WTaFeMnSr2Ba2O12 (Cc) by hybrid DFT (HSE06) => calculated lowest direct bandgap 1.92 eV
Al4CdSb4S (I-4) by hybrid DFT (HSE06) => calculated lowest direct bandgap 1.66 eV
CoNaCs2H6 (P-3m1) by hybrid DFT (HSE06) => calculated lowest direct bandgap 4.23 eV, calculated band gap with SOC 4.16 eV
Bi7La2O14 (P1) by hybrid DFT (HSE06) => calculated lowest direct bandgap 1.34 eV, calculated band gap with SOC 1.17 eV
C6H4O4N2·H2O (P-1) by hybrid DFT (HSE06) => calculated lowest direct bandgap 3.87 eV
GeSe2S (Cc) by hybrid DFT (HSE06) => calculated lowest direct bandgap 2.58 eV
FeF3 (R-3) by hybrid DFT (HSE06) => calculated lowest direct bandgap 5.18 eV
TiV2O7 (C2/c) by r²SCAN+U => calculated lowest direct bandgap 1.91 eV
Ca3SbAs (Pmmn) by hybrid DFT (HSE06) => calculated lowest direct bandgap 1.24 eV, calculated band gap with SOC 1.19 eV, calculated lowest direct energy gap with spin–orbit effects 1.19 eV
PaLiBr6 (C2/m) by r²SCAN+rVV10 => calculated lowest direct bandgap 2.15 eV, calculated band gap with SOC 1.97 eV
C30H40FeN2S6 (P-1) by hybrid DFT (HSE06) => calculated lowest direct bandgap 1.67 eV
Ta3SCl7 (Cm) by r²SCAN+rVV10 => calculated lowest direct bandgap 1.10 eV, calculated band gap with SOC 1.09 eV
VKBrCl4 (C2/m) by hybrid DFT (HSE06) => calculated lowest direct bandgap 2.35 eV
ThGaNaCl6 (P42nm) by hybrid DFT (HSE06) => calculated lowest direct bandgap 4.65 eV, calculated band gap with SOC 4.62 eV, calculated lowest direct energy gap with spin–orbit effects 4.62 eV
InSbS4 (P2/m) by hybrid DFT (HSE06) => calculated lowest direct bandgap 1.49 eV, calculated band gap with SOC 1.12 eV, calculated lowest direct energy gap with spin–orbit effects 1.49 eV
InSb3O6 (P21/c) by hybrid DFT (HSE06) => calculated lowest direct bandgap 2.54 eV